{"compound": "Sr2Rh4ZnGa3", "space_group": "P-4m2", "method": "DFT-r2SCAN", "resistivity times mean free path along worst axis [×10⁻¹⁶ Ω m²]": 31.8}